Crystal	Space group	Theory	Remark	Result
monoclinic ScGa3O6	Cm	SevenNet-l3i5 (machine-learned potential)	-	unit cell volume (Z = 2) 231.3 Å³
fluorite-type SrCl2	Fm-3m	PET-OMat-S (machine-learned potential)	-	unit cell volume 349.7 Å³; number of atoms in the cell 12
Sc3Ru2Ga	P4/mmm	r²SCAN+D3(BJ)	-	unit cell volume 101.0 Å³; number of atoms in the cell 6; volume per atom 16.83 Å³
CsRhF6	R-3	HSE06	-	unit cell volume (hexagonal axes) 463.8 Å³; number of atoms in the cell 24; volume per atom 19.32 Å³
ZrTi3N4	C2/m	PET-MAD-S 1.6 (machine-learned potential)	-	unit cell volume 163.8 Å³; number of formula units Z 2
triclinic Al4Mo6O15	P1	r²SCAN+U	-	unit cell volume (25 atoms) 282.2 Å³; volume per atom 11.29 Å³
rock-salt indium arsenide	Fm-3m	rSCAN	-	unit cell volume (8 atoms) 183.1 Å³
tetragonal Lu2SbO2	I4/mmm	MACE-MPA-0 (machine-learned potential)	-	unit cell volume 184.2 Å³; number of formula units Z 2
MnFe5Pd2	Pmmm	vdW-DF2	-	unit cell volume (Z = 1) 113.3 Å³
In2TeSe	R3m	CHGNet 0.3.0+D3(BJ) (machine-learned potential)	doubtful: it relaxed to a cell whose proportions differ from the given one's by over 8%	unit cell volume (hexagonal axes) 382.6 Å³; number of formula units Z 3
monoclinic AsSe2	P2_1	r²SCAN+rVV10	-	unit cell volume (12 atoms) 303.2 Å³
tetragonal CrSb2O2Se3	I4/mmm	r2SCAN	-	unit cell volume (16 atoms) 286.6 Å³
rhombohedral Li4DyTm3S8	R-3m	r2SCAN	-	unit cell volume (hexagonal axes, 48 atoms) 952.8 Å³
ScYN2	Pmm2	r2SCAN	-	unit cell volume 156.7 Å³; number of formula units Z 3
tetragonal V6Zn2C	I4/mmm	PET-OMat-S (machine-learned potential)	-	unit cell volume (18 atoms) 233.0 Å³; volume per atom 12.94 Å³
rhombohedral InAlPAs	R3m	PBEsol	-	unit cell volume (hexagonal axes) 288.5 Å³; number of formula units Z 3
tetragonal Ni4Hg2ZnAl2	I4/mmm	PBEsol	-	unit cell volume 241.7 Å³; number of formula units Z 2
orthorhombic LaPtSb3	Pbcm	r2SCAN	-	unit cell volume (Z = 8) 1059 Å³
monoclinic Mn3Ta4O13	Cm	PBE+U	-	unit cell volume 590.0 Å³; number of atoms in the cell 40
tetragonal Ag5Y	P4/mmm	BEEF-vdW	-	unit cell volume 123.8 Å³; number of atoms in the cell 6; volume per atom 20.64 Å³
trigonal Li6MgPb2	P3m1	r2SCAN	-	unit cell volume (9 atoms) 172.1 Å³
monoclinic HgTlBiSnBr4	Cm	SG4	doubtful: it relaxed to a cell whose proportions differ from the given one's by over 8%	unit cell volume (Z = 2) 570.7 Å³
tetragonal LiZnAlSb2	P-4m2	HSE06	-	unit cell volume 122.2 Å³; number of atoms in the cell 5
monoclinic lead titanate	P2_1/m	r²SCAN+SOC	-	unit cell volume 152.2 Å³; number of atoms in the cell 10